Q: What does r²SCAN+rVV10 give for Sr2ScSbO6 [Fm-3m]?
A: The net moment is 0.00 μB per formula unit.

Task: estimate the OFR2 result for Zn₂AlIn₂MnS₈ [C2/m, No. 12] (remark: another spin order may be lower).
Answer: net moment 4.00 μB per formula unit

Q: What does r²SCAN+rVV10 give for TlGeI₃ [Pnma, No. 62]?
A: The net moment is 0.00 μB per formula unit.

Task: estimate the r²SCAN result for Hf5Ge3 [P63/mcm].
Answer: net moment 0.00 μB per formula unit

Q: What does HSEsol give for Hg16CdBe15Te32 [I-4]?
A: The net moment is 0.00 μB per formula unit.

Task: estimate the rev-vdW-DF2 result for N₂H₂O₂ [C2/c, No. 15].
Answer: net moment 0.00 μB per formula unit

Q: What does LDA give for Ti₂Co₄GaAl [P4/mmm, No. 123] (remark: other calculations of this phase find no net moment)?
A: The net moment is 0.89 μB per formula unit.

Task: estimate the r²SCAN result for NaSr₈Ta₃O₁₅ [P3, No. 143] (remark: the magnetic order is undecided).
Answer: net moment 2.00 μB per formula unit

Task: estimate the r²SCAN result for NaVO₂F₂ [P2₁, No. 4].
Answer: net moment 0.00 μB per formula unit

Q: What does r²SCAN+rVV10 give for Hg₂CdZnS₄ [I4̄, No. 82]?
A: The net moment is 0.00 μB per formula unit.

Task: estimate the r²SCAN result for NiIr2Se4 [C2/m].
Answer: net moment 0.00 μB per formula unit

Task: estimate the PBE result for KMnSe₂ [C2/c, No. 15].
Answer: net moment 0.00 μB per formula unit